DFT results

Task: estimate the r²SCAN+rVV10 result for Tl3AgNp2S6 (space group C2/m).
Answer: average partial charge on thallium by Bader partitioning 0.60 e, average partial charge on silver by Bader partitioning 0.49 e, average partial charge on neptunium by Bader partitioning 2.02 e and average partial charge on sulfur by Bader partitioning -1.06 e

Q: What does DFT-r2SCAN give for IrNi$_9$Ti$_2$ (space group C2/m, monoclinic)?
A: The average partial charge on titanium by Bader partitioning is 1.48 e, the average partial charge on nickel by Bader partitioning is -0.24 e and the average partial charge on iridium by Bader partitioning is -0.80 e.

Task: estimate the DFT-r2SCAN result for In$_2$AsSe (space group R$\bar{3}$m, rhombohedral).
Answer: average partial charge on indium by Bader partitioning 0.90 e, average partial charge on arsenic by Bader partitioning -0.89 e and average partial charge on selenium by Bader partitioning -0.91 e

Task: estimate the DFT-r2SCAN result for EuNa$_3$F$_7$ (space group Cm, monoclinic).
Answer: average partial charge on sodium by Bader partitioning 0.91 e, average partial charge on europium by Bader partitioning 2.44 e and average partial charge on fluorine by Bader partitioning -0.74 e

Task: estimate the DFT-r2SCAN result for Al$_4$In$_3$AgBa$_2$ (space group P$\bar{4}$m2, tetragonal).
Answer: average partial charge on barium by Bader partitioning 1.21 e, average partial charge on silver by Bader partitioning -0.93 e, average partial charge on indium by Bader partitioning -1.01 e and average partial charge on aluminum by Bader partitioning 0.39 e

Q: What does DFT-r2SCAN give for Ni$_7$V$_6$ (space group R$\bar{3}$m, rhombohedral)?
A: The average partial charge on vanadium by Bader partitioning is 0.78 e and the average partial charge on nickel by Bader partitioning is -0.67 e.

Task: estimate the DFT-r2SCAN result for Ir$_4$HfLa$_2$Si$_3$ (space group P$\bar{4}$m2, tetragonal).
Answer: average partial charge on lanthanum by Bader partitioning 1.58 e, average partial charge on hafnium by Bader partitioning 1.58 e, average partial charge on iridium by Bader partitioning -1.60 e and average partial charge on silicon by Bader partitioning 0.55 e

Task: estimate the DFT-r2SCAN result for Li4Sr3Ge2N6 (space group C2/m).
Answer: average partial charge on lithium by Bader partitioning 0.86 e, average partial charge on strontium by Bader partitioning 1.46 e, average partial charge on germanium by Bader partitioning 1.82 e and average partial charge on nitrogen by Bader partitioning -1.92 e

Task: estimate the DFT-r2SCAN result for Ag$_3$MnSc$_4$ (space group P4/mmm, tetragonal).
Answer: average partial charge on scandium by Bader partitioning 1.48 e, average partial charge on manganese by Bader partitioning -1.29 e and average partial charge on silver by Bader partitioning -1.54 e

Q: What does DFT-r2SCAN give for InCuHfMg (space group P4mm, tetragonal)?
A: The average partial charge on magnesium by Bader partitioning is 1.52 e, the average partial charge on hafnium by Bader partitioning is 1.05 e, the average partial charge on copper by Bader partitioning is -1.56 e and the average partial charge on indium by Bader partitioning is -1.01 e.

Q: What does DFT-r2SCAN give for Sc$_2$AsSe (space group P4/mmm, tetragonal)?
A: The average partial charge on scandium by Bader partitioning is 1.64 e, the average partial charge on arsenic by Bader partitioning is -1.79 e and the average partial charge on selenium by Bader partitioning is -1.49 e.

Task: estimate the DFT-r2SCAN result for BeYbH$_4$ (space group C2/c, monoclinic).
Answer: average partial charge on ytterbium by Bader partitioning 1.57 e, average partial charge on beryllium by Bader partitioning 1.62 e and average partial charge on hydrogen by Bader partitioning -0.80 e

Task: estimate the DFT-r2SCAN result for CuRu$_3$Hf$_4$ (space group Pmmm, orthorhombic).
Answer: average partial charge on hafnium by Bader partitioning 1.52 e, average partial charge on ruthenium by Bader partitioning -1.68 e and average partial charge on copper by Bader partitioning -1.03 e

Task: estimate the DFT-r2SCAN result for Cu$_6$Pt$_3$Pd (space group P2$_1$/m, monoclinic).
Answer: average partial charge on palladium by Bader partitioning -0.32 e, average partial charge on platinum by Bader partitioning -0.47 e and average partial charge on copper by Bader partitioning 0.29 e

Q: What does r²SCAN+rVV10 give for C$_{30}$H$_{30}$HgN$_4$ (space group P$\bar{1}$, triclinic)?
A: The average partial charge on nitrogen by Bader partitioning is -1.29 e, the average partial charge on hydrogen by Bader partitioning is 0.04 e, the average partial charge on mercury by Bader partitioning is 0.60 e and the average partial charge on carbon by Bader partitioning is 0.12 e.

Q: What does DFT-r2SCAN give for CuLa$_2$Si$_3$ (space group Imm2, orthorhombic)?
A: The average partial charge on lanthanum by Bader partitioning is 1.46 e, the average partial charge on copper by Bader partitioning is -0.57 e and the average partial charge on silicon by Bader partitioning is -0.78 e.